First-principles data

formula; symmetry; functional; result
AuInCl4; C2/m; DFT (LDA); "conventional cell volume 282.0 Å³; number of atoms in the cell 12; volume per atom 23.50 Å³"
FePt2Au; R-3m; PET-OMat-S (machine-learned potential); "conventional cell volume (hexagonal axes) 185.3 Å³; number of formula units Z 3"
Ta2O5; Cm; DFT-PBEsol; "conventional cell volume 535.8 Å³; number of atoms in the cell 42"
CaCrAs; #62; DFT (r2SCAN); "conventional cell volume 249.4 Å³; number of atoms in the cell 12"
Ge₃AsO₄F₃; #1; DFT-PBEsol; "conventional cell volume 192.3 Å³; number of atoms in the cell 11"
Al₃BNP₃; #8; DFT (r2SCAN); conventional cell volume (16 atoms) 250.1 Å³
RbMnTiO₄; #12; r2SCAN+U+rVV10; "conventional cell volume (Z = 4) 362.9 Å³; volume per atom 12.96 Å³"
Fr₂Ag₂ZrSe₄; #21; r2SCAN+rVV10; "conventional cell volume 576.2 Å³; number of atoms in the cell 18"
RhNiMgIn; #47; hybrid DFT (HSE06); "conventional cell volume 59.97 Å³; number of formula units Z 1; volume per atom 14.99 Å³"
Li₄YTaO₆; #5; DFT-PBE; "conventional cell volume (Z = 2) 251.4 Å³; volume per atom 10.48 Å³"
Y₅Ag; #123; DFT (r2SCAN); conventional cell volume (Z = 1) 182.0 Å³
3R-AgInO₂; -; PBE0; conventional cell volume (hexagonal axes, Z = 3) 177.5 Å³
LiLuW₂O₈; #13; DFT (r2SCAN); "conventional cell volume 285.1 Å³; number of formula units Z 2"
K₂FeGeTe₄; #121; DFT (r2SCAN); conventional cell volume (Z = 2) 525.9 Å³
Gd₃Ni₄Si₂P₂; #71; PBE+U; "conventional cell volume (Z = 2) 361.5 Å³; volume per atom 16.43 Å³"
Ba₂TiSnO₆; #123; MACE-MPA-0+D3(BJ) (machine-learned potential); conventional cell volume (10 atoms) 135.7 Å³
Nb₄InC₂O; #187; DFT-PBEsol; "conventional cell volume 107.3 Å³; number of atoms in the cell 8; volume per atom 13.42 Å³"
Pt₃PbBi₂; #166; r2SCAN+rVV10; "conventional cell volume (hexagonal axes, Z = 3) 457.6 Å³; volume per atom 25.42 Å³"
SiO(SO4); C2/c; DFT (r2SCAN); "conventional cell volume 282.5 Å³; number of atoms in the cell 28"
MgScSe₂I; #119; DFT (LDA); "conventional cell volume 280.3 Å³; number of atoms in the cell 10"
Li₂SiTeO₆; #2; DFT-PBE; "conventional cell volume 207.2 Å³; number of atoms in the cell 20"
Ca₃Zn₃Al₁₀Te₂₀; #1; DFT (r2SCAN); "conventional cell volume 1135 Å³; number of atoms in the cell 36"
K₄MgZnSn₂; #12; DFT (r2SCAN); "conventional cell volume 592.8 Å³; number of formula units Z 2; volume per atom 37.05 Å³"
ZnBr₃Cl; #151; r2SCAN+rVV10; "conventional cell volume 927.3 Å³; number of formula units Z 6; volume per atom 30.91 Å³"